Calculated properties

Q: What does r2SCAN meta-GGA give for hexagonal MgTi6Al (space group P-6m2)?
A: The unit cell volume is 138.8 Å³ and the number of atoms in the cell is 8.

Q: What does MACE-MPA-0 (machine-learned potential) give for monoclinic Cd4Zn2Se3STe2 (space group C2)?
A: The unit cell volume is 703.5 Å³, the number of formula units Z is 2 and the volume per atom is 29.31 Å³.

Q: What does r2SCAN meta-GGA give for cubic LaCrF6 (space group Fm-3m)?
A: The unit cell volume (32 atoms) is 607.9 Å³ and the volume per atom is 19.00 Å³.

Task: estimate the PET-OMat-S (machine-learned potential) result for orthorhombic CoPd2 (space group Immm).
Answer: unit cell volume 84.16 Å³ and number of atoms in the cell 6